Calculated properties

The Mg vacancy in magnesium metaphosphate (space group C2/c) (Wyckoff 4c, x = 0.25, y = 0.25, z = 0, in the chemical potential limit that most favors the defect) was studied in r2SCAN with HSE06 band edges (remark: further charges may be stable), where its formation energy with Fermi level at valence band top (charge +2) equals 4.70 eV, its formation energy with Fermi level at valence band top (charge -1) equals 5.14 eV and its formation energy with Fermi level at valence band top (charge -2) equals 8.24 eV.
H in an interstitial position in zircon-type lutetium orthovanadate (Δμ at the growth limit of lowest defect ΔH_f) was studied in r2SCAN with HSE06 band edges, where its formation energy with Fermi level at valence band top (charge +1) equals -2.04 eV, its formation energy with Fermi level at valence band top (charge 0) equals 1.49 eV and its formation energy with Fermi level at valence band top (charge -1) equals 6.48 eV.
Within r2SCAN with HSE06 band edges, In substituting for Cd in Ag3BiCd2O6 (space group C2/m) (equilibrated with the crystal's decomposition phases) (remark: further charges may be stable) is found to have a formation energy with Fermi level at valence band top (charge -1) of 1.05 eV.
Within r2SCAN+rVV10 with HSE06 band edges, Al substituting for Sn in MgIn2SnAs4 (space group I-42m) (Δμ at the growth limit of lowest defect ΔH_f) is found to have a formation energy with Fermi level at valence band top (charge 0) of 1.00 eV and a formation energy with Fermi level at valence band top (charge -1) of 1.03 eV.
Interstitial Ag in AgIn5S8 (space group F-43m) (in the growth that favours it most) was studied in r2SCAN with HSE06 band edges, where its formation energy with Fermi level at valence band top (charge +3) equals 0.77 eV, its formation energy with Fermi level at valence band top (charge +2) equals 0.31 eV, its formation energy with Fermi level at valence band top (charge +1) equals -0.18 eV and its formation energy with Fermi level at valence band top (charge 0) equals 0.76 eV.
H in an interstitial position in scandium dioxide (space group C2/m) (equilibrated with the crystal's decomposition phases) was studied in r2SCAN with HSE06 band edges, where its formation energy with Fermi level at valence band top (charge +1) equals -0.18 eV and its formation energy with Fermi level at valence band top (charge -1) equals 6.46 eV.
As on the Ga site in Ga2Al2As2O9 (space group Pbam) (Δμ at the growth limit of lowest defect ΔH_f) was studied in r2SCAN with HSE06 band edges (remark: further charges may be stable), where its formation energy with Fermi level at valence band top (charge +2) equals -2.73 eV, its formation energy with Fermi level at valence band top (charge +1) equals -0.52 eV, its formation energy with Fermi level at valence band top (charge 0) equals 1.16 eV, its formation energy with Fermi level at valence band top (charge -1) equals 5.25 eV, its formation energy with Fermi level at valence band top (charge -2) equals 9.58 eV and its formation energy with Fermi level at valence band top (charge -3) equals 13.94 eV.
H in an interstitial position in CaFe2O4-type BaLa2O4 (Δμ at the growth limit of lowest defect ΔH_f) was studied in r2SCAN with HSE06 band edges (remark: further charges may be stable), where its formation energy with Fermi level at valence band top (charge +1) equals -1.95 eV and its formation energy with Fermi level at valence band top (charge -1) equals 4.48 eV.